Computed values

r2SCAN+rVV10 gives NbPdS$_3$ (No. 51) (remark: the magnetic order is undecided) a magnetic moment of 0.21 μB per formula unit. r²SCAN gives S$_3$TeTiW (No. 156) a magnetic moment of 0.07 μB per formula unit. r2SCAN+U predicts that MnFeF5·2H2O (Imma) has a magnetic moment of 0.00 μB per formula unit. r²SCAN gives IrCuSi2 (Pmc21) a magnetic moment of 0.00 μB per formula unit. GGA-PBEsol predicts that FePW (No. 62) has a magnetic moment of 0.00 μB per formula unit. r2SCAN+rVV10 gives Ag$_6$F$_{12}$Hf (No. 148) (remark: the magnetic order is undecided) a magnetic moment of 2.00 μB per formula unit. GGA-PBE predicts that CrCsF$_6$Mn (No. 74) has a magnetic moment of 0.00 μB per formula unit. r²SCAN gives Cu$_4$Te$_4$Ti (No. 215) a magnetic moment of 0.00 μB per formula unit. r²SCAN gives PrCuBi2 (P4/nmm) (remark: 4f moments left out) a magnetic moment of 0.00 μB per formula unit. r2SCAN+rVV10 gives BaCaMgP$_2$ (No. 36) a magnetic moment of 0.00 μB per formula unit. r²SCAN predicts that CsVF3 (Pm-3m) has a magnetic moment of 0.00 μB per formula unit. GGA-PBEsol gives CoFe$_{10}$Mn$_2$NiPt$_2$ (No. 44) (remark: another spin order may be lower) a magnetic moment of 35.60 μB per formula unit. r²SCAN predicts that minium (O$_4$Pb$_3$) has a magnetic moment of 0.00 μB per formula unit. r²SCAN gives antiperovskite PPt$_3$Sr a magnetic moment of 0.00 μB per formula unit. r2SCANh predicts that AuAsO4 (C2/c) has a magnetic moment of 0.00 μB per formula unit. GGA-PBEsol predicts that Fe5Ga2Ge (I4/mmm) (remark: other calculations of this phase find no net moment) has a magnetic moment of 3.71 μB per formula unit. GGA-PBEsol predicts that PaCl4 (I41/amd) (remark: other calculations of this phase find no net moment) has a magnetic moment of 1.0 μB per formula unit. r²SCAN predicts that CuFMoSe$_2$ (No. 187) has a magnetic moment of 0.00 μB per formula unit. SOGGA gives Ba$_2$MnOS$_5$U (No. 107) (remark: another spin order may be lower) a magnetic moment of 5.0 μB per formula unit. GGA-PBEsol predicts that Co$_2$MnNi$_2$ (No. 12) (remark: another spin order may be lower) has a magnetic moment of 5.81 μB per formula unit. r²SCAN gives Sr3IrO5 (Immm) a magnetic moment of 0.00 μB per formula unit. GGA-PBE gives MnTe (P63/mmc) (remark: doubtful: it relaxed to a cell whose proportions differ from the given one's by over 8%; other calculations of this phase find no net moment) a magnetic moment of 4.08 μB per formula unit. r2SCAN+U+rVV10 predicts that MnCO3 (P2/c) has a magnetic moment of 0.00 μB per formula unit. r²SCAN predicts that Ba$_4$H$_{24}$K$_5$Li$_3$Mg$_4$ (No. 160) has a magnetic moment of 0.00 μB per formula unit. GGA-PBEsol predicts that Au$_2$Ga$_4$MnRe (No. 12) (remark: another spin order may be lower) has a magnetic moment of 3.30 μB per formula unit. r²SCAN predicts that Bi$_2$MgO$_6$Ti (No. 14) has a magnetic moment of 0.00 μB per formula unit. r2SCAN+rVV10 predicts that AuBa$_2$P$_3$ (No. 69) has a magnetic moment of 0.00 μB per formula unit. r²SCAN predicts that CsKTe (No. 61) has a magnetic moment of 0.00 μB per formula unit. r²SCAN gives B$_2$Co$_3$Ta (No. 166) a magnetic moment of 0.00 μB per formula unit. r2SCAN+U gives Ga$_2$O$_4$V (No. 74) a magnetic moment of 0.00 μB per formula unit. PBE+U predicts that Fe$_4$Li$_3$O$_8$Sb (No. 12) has a magnetic moment of 0.00 μB per formula unit. r2SCAN+rVV10 predicts that Ba$_3$Mo$_4$O$_{12}$ (No. 229) has a magnetic moment of 0.04 μB per formula unit.